Calculations on Co1 Rh2 Te2 [Ibam, #72] with r²SCAN yield a principal component of the electric field gradient at the tellurium site of 5.61 ×10²¹ V/m² and a ηQ(Te) of 0.39.
Calculations on Ba1 F6 Ru1 [P-1, #2] with r²SCAN yield a principal component of the electric field gradient at the barium site of 4.90 ×10²¹ V/m², a ηQ(Ba) of 0.72, a Ba quadrupolar coupling constant CQ (absolute value) of 28.0 MHz, a highest nuclear quadrupole resonance frequency of barium of 15.2 MHz, a principal component of the electric field gradient at the ruthenium site of 23.3 ×10²¹ V/m² and a ηQ(Ru) of 0.26.
With r²SCAN+rVV10, we obtain for Cs1 F1 H1 I1 [Cm, #8] a principal component of the electric field gradient at the fluorine site of 21.5 ×10²¹ V/m² and a ηQ(F) of 0.05.
With r²SCAN+rVV10, we obtain for Mg1 Te2 Y1 [Amm2, #38] a principal component of the electric field gradient at the yttrium site of 5.57 ×10²¹ V/m² and a ηQ(Y) of 0.09.
Calculations on C5H14AsF3O2P2 [P-1, #2] with r²SCAN+rVV10 yield a principal component of the electric field gradient at the arsenic site of -25.2 ×10²¹ V/m², a ηQ(As) of 0.03, an As quadrupolar coupling constant CQ (absolute value) of 189 MHz and a highest nuclear quadrupole resonance frequency of arsenic of 94.7 MHz.
Calculations on Cs1 Hg1 Te2 Tl1 [P2/c, #13] with r²SCAN+rVV10 yield a principal component of the electric field gradient at the tellurium site of 46.4 ×10²¹ V/m² and a ηQ(Te) of 0.34.
Calculations on Li2PbCdO4 [I-42m] with r²SCAN yield a principal component of the electric field gradient at the lithium site of 0.24 ×10²¹ V/m², a ηQ(Li) of 0.00, a Li quadrupolar coupling constant CQ (absolute value) of 0.230 MHz, a highest nuclear quadrupole resonance frequency of lithium of 0.115 MHz, a principal component of the electric field gradient at the lead site of 13.4 ×10²¹ V/m² and a ηQ(Pb) of 0.00.
With r²SCAN+rVV10, we obtain for CsLi2LaI6 [R-3] a principal component of the electric field gradient at the cesium site of -5.58 ×10²¹ V/m², a ηQ(Cs) of 0.00, a Cs quadrupolar coupling constant CQ (absolute value) of 0.463 MHz, a highest nuclear quadrupole resonance frequency of cesium of 0.099 MHz, a principal component of the electric field gradient at the lithium site of 0.00 ×10²¹ V/m² and a principal component of the electric field gradient at the lanthanum site of 1.83 ×10²¹ V/m².
Calculations on TlScCr2O8 [P-3m1] with r²SCAN yield a principal component of the electric field gradient at the thallium site of -9.62 ×10²¹ V/m², a ηQ(Tl) of 0.00, a principal component of the electric field gradient at the scandium site of -1.09 ×10²¹ V/m², a ηQ(Sc) of 0.00, a Sc quadrupolar coupling constant CQ (absolute value) of 5.79 MHz and a highest nuclear quadrupole resonance frequency of scandium of 1.24 MHz.
Calculations on C12H10Cl2N4Zn [C2/c] with r²SCAN+rVV10 yield a principal component of the electric field gradient at the zinc site of 2.67 ×10²¹ V/m², a ηQ(Zn) of 0.55, a Zn quadrupolar coupling constant CQ (absolute value) of 7.87 MHz, a highest nuclear quadrupole resonance frequency of zinc of 2.24 MHz, a principal component of the electric field gradient at the chlorine site of 10.3 ×10²¹ V/m² and a ηQ(Cl) of 0.11.
Calculations on Cr1 Rh5 Zn2 [I4/mmm, #139] with r²SCAN yield a principal component of the electric field gradient at the chromium site of -2.02 ×10²¹ V/m², a ηQ(Cr) of 0.00, a Cr quadrupolar coupling constant CQ (absolute value) of 7.33 MHz, a highest nuclear quadrupole resonance frequency of chromium of 3.66 MHz, a principal component of the electric field gradient at the zinc site of -1.40 ×10²¹ V/m² and a ηQ(Zn) of 0.00.
With r²SCAN, we obtain for Hf2 In3 N3 Ti4 [C2/c, #15] a principal component of the electric field gradient at the hafnium site of 8.03 ×10²¹ V/m², a ηQ(Hf) of 0.07, a Hf quadrupolar coupling constant CQ (absolute value) of 654 MHz and a highest nuclear quadrupole resonance frequency of hafnium of 140 MHz.
Calculations on Au1 Pd2 Sc1 [Pmmn, #59] with r²SCAN yield a principal component of the electric field gradient at the scandium site of 0.80 ×10²¹ V/m², a ηQ(Sc) of 0.51, a Sc quadrupolar coupling constant CQ (absolute value) of 4.27 MHz, a highest nuclear quadrupole resonance frequency of scandium of 0.890 MHz, a principal component of the electric field gradient at the palladium site of -3.12 ×10²¹ V/m² and a ηQ(Pd) of 0.19.
Calculations on C1 Cr2 Ge2 Sc2 [C2/m, #12] with r²SCAN yield a principal component of the electric field gradient at the scandium site of 0.89 ×10²¹ V/m², a ηQ(Sc) of 0.78, a Sc quadrupolar coupling constant CQ (absolute value) of 4.73 MHz, a highest nuclear quadrupole resonance frequency of scandium of 0.948 MHz, a principal component of the electric field gradient at the chromium site of -3.84 ×10²¹ V/m² and a ηQ(Cr) of 0.59.
Calculations on Br5 Cd1 Pt1 [C2/c, #15] with r²SCAN+rVV10 yield a principal component of the electric field gradient at the cadmium site of 10.2 ×10²¹ V/m² and a ηQ(Cd) of 0.29.
Calculations on Al6 Rh1 Ru5 [Cmmm, #65] with r²SCAN yield a principal component of the electric field gradient at the rhodium site of 1.49 ×10²¹ V/m² and a ηQ(Rh) of 0.43.